Computed values

At the B3LYP level, Heusler-type trimanganese silicide shows a unit cell volume (16 atoms) of 235.5 Å³.
At the DFT-r2SCAN level, sinoite (disilicon dinitride oxide) shows a cell volume V (20 atoms) of 237.4 Å³ and a volume per atom of 11.87 Å³.
At the WC level, NbNi2 (I4/mmm) shows a unit cell volume of 76.35 Å³ and a number of atoms in the cell of 6.
At the DFT-r2SCAN level, cubic lithium lead antimonide (LiPbSb) (F-43m, #216) shows a unit-cell volume (Z = 4) of 309.4 Å³.
According to rigid-ion Morse (force field), tetragonal strontium tin oxide (I4/mcm, #140) has a cell volume V of 267.6 Å³ and a number of atoms in the cell of 20.
At the optB88-vdW level, orthorhombic gallium aluminum sulfide (GaAlS3) (Imma, #74) shows a unit cell volume of 372.3 Å³, a number of formula units Z of 4 and a volume per atom of 18.62 Å³.
According to DFT-r2SCAN, T2-MgAl2C2 has a volume of the conventional unit cell (5 atoms) of 57.00 Å³.
According to DFT-PBEsol, trigonal CSc2 (P-3m1, #164) has a volume of the unit cell (3 atoms) of 52.77 Å³.